Computed values

Compound & Space group & System & Functional & Remark & Cleavage energy [J m⁻²] \\
\hline
InS & P63/mmc & nanosheet, 2-layer slab & PET-OMAD-S+D3(BJ) (machine-learned potential) & - & 0.48 \\
Ga2SeS & P3m1 & nanosheet, 1L & PBE+D3(BJ) & - & 0.29 \\
WSeTe & Imm2 & nanosheet, 1L & rev-vdW-DF2 & - & 0.34 \\
GaSe & P-6m2 & nanosheet, 1L & PBE+D3(BJ) & - & 0.30 \\
AuAsP2Se7 & C2 & nanosheet, 1L & PBE+D3(BJ) & - & 0.34 \\
Bi2Sb2SeTe5 & P2/m & sheet, 2 layers & PBE+D3(BJ) & doubtful & 0.37 \\
Mo3SSe3Te2 & Cm & sheet, 2 layers & MACE-MPA-0+D3(BJ) (machine-learned potential) & - & 0.50 \\
Ge2CO2 & I-4m2 & nanosheet, 1L & PBE+D3(BJ) & - & 0.37 \\
Sn2AsBr & Pmn21 & nanosheet, 1L & rev-vdW-DF2 & - & 0.30 \\
MoSSe & P63mc & sheet, 3 layers & LDA & - & 0.28 \\
BiSb3Se3Te3 & Cm & nanosheet, 1L & PBE+D3 & - & 0.38 \\
Hf3Zr2S9Se & Cm & sheet, 2 layers & rVV10 & - & 0.38 \\